First-principles data

According to DFT (LDA), ZrSn$_2$O$_6$ (P$\bar{3}$1m) has a unit cell volume (9 atoms) of 108.1 Å³ and a volume per atom of 12.01 Å³.
According to DFT-PBE, Ca4MgPb3Ge4 (P-43m) has a unit cell volume (12 atoms) of 356.3 Å³.
According to PET-OMat-S (machine-learned potential), FeIr2Ni (P-6m2) has a volume of the conventional unit cell of 51.15 Å³, a number of formula units Z of 1 and a volume per atom of 12.79 Å³.
At the DFT-r2SCAN level, pentaniobium trisilicide (Nb$_5$Si$_3$) (I4/mcm) shows a unit cell volume of 515.2 Å³, a number of formula units Z of 4 and a volume per atom of 16.10 Å³.
According to r2SCAN+rVV10, Pd5ZnSe (P4/mmm) has a conventional cell volume (7 atoms) of 107.9 Å³.
According to SevenNet-l3i5 (machine-learned potential), SrPt$_2$Zn$_4$ (P4$_2$/mnm) has a unit cell volume (14 atoms) of 259.3 Å³.
According to HSEsol, Cs20BiAs3S16F8 (Cm) has a unit cell volume of 3374 Å³, a number of formula units Z of 2 and a volume per atom of 35.15 Å³.
According to HSE12s+SOC, SrAuLiSi$_2$ (I$\bar{4}$m2) has a unit cell volume of 193.1 Å³ and a number of formula units Z of 2.